## GeSi<sub>3</sub> (space group P-4m2, no. 115), holes
PBEsol on HSE06 bands + spin-orbit coupling results
a-axis conductivity mass at 300 K: 0.36 m₀
m*<sub>cond</sub> (∥ c, 300 K): 0.39 m₀